{"compound": "tetragonal molybdenum disilicide (101)/α-Li₂O(111) interface", "method": "r²SCAN+rVV10", "minimum distance across the interface d_min [angstrom]": 1.69, "interfacial dipole [eV]": 2.14}
{"compound": "R-3m As(0001) on Pnnm CaBr2(010)", "method": "r²SCAN+rVV10", "minimum distance across the interface d_min [angstrom]": 3.29, "interfacial dipole [eV]": -0.468}